DFT results

| formula | space group | theory | remark | result |
|---|---|---|---|---|
| C₂EuO₆Rb₂ | R3̄m | r2SCAN | - | C 2p electron count per atom (filled states) 1.4; centre of gravity of the occupied C 2p states with respect to the top of the valence band -9.77 eV; O 2p electron count per atom (filled states) 4.7; centre of gravity of the occupied O 2p states with respect to the top of the valence band -6.87 eV |
| Nb₄O₁₂Sr₃ | Pmma | r2SCAN | - | modulus of rigidity 95 GPa; modulus of elasticity in tension 242 GPa |
| Ga4SiO8 | C2/m | PBEsol | - | softest optical mode frequency at q = 0 (negative if unstable) 103.6 cm⁻¹; mean electronic dielectric constant ε∞ 3.784; long-wavelength index of refraction (isotropic average) 1.945 |
| P63/mmc Mg(10-10) on F-43m BN(110) | - | r2SCAN+rVV10 with HSE06 band edges | this method failed a lab check: a barrier's change between two metals on one substrate | φBn 2.38 eV; φBp 3.41 eV |